{"compound": "Bi₂AsS₂", "space_group": "C2/m", "system": "Hᵢ, in the growth that favours it most", "method": "r2SCAN+rVV10 with HSE06 band edges", "formation energy ΔEf with the Fermi level at the center of the bandgap [eV]": 1.16}
{"compound": "strontium tungsten nitride (Sr₃WN₄)", "space_group": "Pmn2₁", "system": "Ce_Sr, site 4b at 0.24 0.33 0.5, in the growth that favours it most", "method": "r2SCAN with HSE06 band edges", "remark": "further charges may be stable", "formation energy ΔEf with the Fermi level at the center of the bandgap [eV]": 0.49}
{"compound": "La₃SbO₃", "space_group": "C2/m", "system": "Sb_O, site 4i at 0.06 0 0.2, in the growth that favours it most", "method": "r2SCAN with HSE06 band edges", "remark": "further charges may be stable", "formation energy ΔEf with the Fermi level at the center of the bandgap [eV]": 1.67}
{"compound": "27R-SiC", "space_group": "R3m", "system": "Ti_Si, site 3a at 0 0 0.3, in the growth that favours it most", "method": "r2SCAN with HSE06 band edges", "formation energy ΔEf with the Fermi level at the center of the bandgap [eV]": 2.24}
{"compound": "InSiTe3", "space_group": "P-31m", "system": "Si vacancy, in the growth that favours it most", "method": "r2SCAN+rVV10 with HSE06 band edges", "remark": "further charges may be stable", "formation energy ΔEf with the Fermi level at the center of the bandgap [eV]": 1.15}
{"compound": "HgCu₂GeTe₂Se₂", "space_group": "C2", "system": "La_Hg, in the growth that favours it most", "method": "r2SCAN+rVV10 with HSE06 band edges", "formation energy ΔEf with the Fermi level at the center of the bandgap [eV]": 1.81}
{"compound": "Ga4SbAs3", "space_group": "P-43m", "system": "Ga vacancy, in the growth that favours it most", "method": "r2SCAN+rVV10 with HSE06 band edges", "remark": "further charges may be stable", "formation energy ΔEf with the Fermi level at the center of the bandgap [eV]": 2.46}
{"compound": "rubidium protactinium sulfide (RbPaS₃)", "space_group": "Pm-3m", "system": "Ni_Pa, in the growth that favours it most", "method": "r2SCAN+rVV10 with HSE06 band edges", "formation energy ΔEf with the Fermi level at the center of the bandgap [eV]": 1.48}
{"compound": "C₁₄H₈Cu₂N₆O", "space_group": "C2/c", "system": "v_O, in equilibrium with the phases into which the crystal would decompose", "method": "r2SCAN+rVV10 with HSE06 band edges", "remark": "further charges may be stable", "formation energy ΔEf with the Fermi level at the center of the bandgap [eV]": 2.54}
{"compound": "calcium titanium oxide (Ca₂TiO₄)", "space_group": "Pnma", "system": "Cl_O, site 8d at 0.16 0.54 0.28, in the growth that favours it most", "method": "r2SCAN with HSE06 band edges", "formation energy ΔEf with the Fermi level at the center of the bandgap [eV]": 0.34}
{"compound": "barium zinc niobium oxide (Ba₃ZnNb₂O₉)", "space_group": "P-3m1", "system": "K_Ba, site 2d at 1/3 2/3 0.34, in the growth that favours it most", "method": "r2SCAN with HSE06 band edges", "formation energy ΔEf with the Fermi level at the center of the bandgap [eV]": 0.00}
{"compound": "SrBi₆O₂₀P₄", "space_group": "P-1", "system": "Cl_O, site 2i at 0.32 0.91 0.9, in the growth that favours it most", "method": "r2SCAN with HSE06 band edges", "formation energy ΔEf with the Fermi level at the center of the bandgap [eV]": 1.41}
{"compound": "Sb₂Te₂S", "space_group": "R-3m", "system": "Sn_Sb, in the growth that favours it most", "method": "r2SCAN+rVV10 with HSE06 band edges", "formation energy ΔEf with the Fermi level at the center of the bandgap [eV]": 0.16}
{"compound": "silver magnesium tin sulfide (Ag₂MgSnS₄)", "space_group": "I-4", "system": "Al_Mg, in the growth that favours it most", "method": "r2SCAN with HSE06 band edges", "remark": "further charges may be stable", "formation energy ΔEf with the Fermi level at the center of the bandgap [eV]": 0.31}
{"compound": "barium sulfide (BaS₃)", "space_group": "P-42₁m", "system": "P_S, site 2c at 0 0.5 0.21, in the growth that favours it most", "method": "r2SCAN+rVV10 with HSE06 band edges", "formation energy ΔEf with the Fermi level at the center of the bandgap [eV]": 1.85}
{"compound": "devitrite (Ca₃Na₂Si₆O₁₆)", "system": "Al_Si, site 2i at 0.11 0.9 0.86, in the growth that favours it most", "method": "r2SCAN with HSE06 band edges", "remark": "further charges may be stable", "formation energy ΔEf with the Fermi level at the center of the bandgap [eV]": 0.82}